DFT results

RhTa$_4$Si (P4/mcc, No. 124)
functional: r2SCAN meta-GGA
worst-axis ρ$_{0λ}$: 19.1 ×10⁻¹⁶ Ω m²

CaK$_8$Po$_6$ (I$\bar{4}$2m, No. 121)
functional: r²SCAN+rVV10
worst-axis ρ$_{0λ}$: 519 ×10⁻¹⁶ Ω m²